formula; space group; case; method; remark; highest optical phonon frequency at Γ [1/cm]
InAl₃As₄; R3m; -; r²SCAN; without LO-TO splitting; 381
Cs₅KAs₂; P-6m2; -; SevenNet-0 (machine-learned potential); without LO-TO splitting; 78
Eu₂MnH₆; P-3m1; -; MACE-MPA-0 (machine-learned potential); without LO-TO splitting; 1321
K₃Sb(NO₃)₃F₃; Cmc2₁; -; r²SCAN; "has imaginary modes; without LO-TO splitting"; 1471
TlCl₂Br; Cm; at 4.5 GPa; SevenNet-l3i5+D3(BJ) (machine-learned potential); without LO-TO splitting; 249
Ba₄Au₂AsP; P2/m; -; r²SCAN+rVV10; without LO-TO splitting; 199
Ca₂AlRuO₆; C2/m; -; r²SCAN; without LO-TO splitting; 815
Ca3ScRhO6; R-3c; -; r²SCAN; without LO-TO splitting; 651
Ta₄CuNi₂; Cmmm; -; HSE06; without LO-TO splitting; 315
CoGaS; Pmn21; -; HSE06; without LO-TO splitting; 452
La2MgMnO6; R-3; -; r²SCAN+U; without LO-TO splitting; 720
HfRuI₆; P-31m; +0.75% biaxial strain parallel to (0001); rVV10; without LO-TO splitting; 187